ScTaPt6 (space group P4/mmm)
functional: r²SCAN
B_0: 247 GPa